Computed values

r2SCAN gives BaCaZn2Ga2 [P-3m1] a conventional cell volume of 145.3 Å³ and a number of formula units Z of 1.
Stillinger-Weber (force field) gives Hg2ZnSeTe2 [P3m1] a unit cell volume of 177.7 Å³ and a number of formula units Z of 1.
r2SCAN+rVV10 gives KZnP [P6_3/mmc] a unit cell volume (Z = 2) of 142.2 Å³.
SevenNet-0 (machine-learned potential) gives Sr2Ti2As2OF2 [I4/mmm] a unit cell volume (Z = 2) of 329.5 Å³.
PBE+D3 predicts that YbTe [Fm-3m] has a cell volume V of 236.1 Å³ and a number of atoms in the cell of 8.
PET-OMat-S (machine-learned potential) gives ScPtAg [I4mm] a unit cell volume of 108.9 Å³ and a number of atoms in the cell of 6.
r2SCAN+U predicts that Fe10OF19 [P1] has a cell volume V of 363.0 Å³ and a number of atoms in the cell of 30.
r2SCAN+rVV10 predicts that NaBSe2 [I-4] has a volume of the unit cell of 833.2 Å³, a number of formula units Z of 10 and a volume per atom of 20.83 Å³.
r2SCAN+rVV10 predicts that RbBaAgVSe4 [I-4] has a unit cell volume of 467.9 Å³ and a number of formula units Z of 2.
rev-vdW-DF2 gives SnZr2Se3Te3 [P3m1] a cell volume V (Z = 1) of 250.8 Å³ and a volume per atom of 27.86 Å³.
r2SCAN predicts that VNi8 [I4/mmm] has a cell volume V of 191.4 Å³ and a number of atoms in the cell of 18.
LAK predicts that Ni3Cu3Sn2 [R-3m] has a unit cell volume (hexagonal axes) of 334.4 Å³ and a number of atoms in the cell of 24.